| crystal | space group | functional | remark | total spin moment per formula unit [μB] |
|---|---|---|---|---|
| Zn7CrHf8F48 | C2/m | PBE0 | the magnetic order is undecided | 4.00 |
| MgInN | I-4m2 | r2SCAN | - | 0.00 |
| spinel Er2CdS4 | - | r²SCAN+rVV10 | 4f moments left out | 0.00 |
| Cd2AuGaO4 | P-3m1 | r2SCAN | - | 0.15 |
| GaPO4 | C2221 | r²SCAN+D4 | - | 0.00 |
| CaZr(BO3)2 | R-3 | PBE | - | 0.00 |
| MoF4 (molybdenum(IV) fluoride) | Cmmm | r²SCAN+U | - | 0.00 |
| MnFe2SiGe | Pm | HSE06 | another spin order may be lower | 8.64 |
| AlSnTe | R-3m | r2SCAN | - | 0.00 |
| C4H16Mn2N2O14P2 | P21/c | r²SCAN+U+rVV10 | - | 0.00 |
| calcite-type aluminium orthoborate | - | PBE | - | 0.00 |
| NaLiSn2Te3 | R3m | HSEsol | - | 0.00 |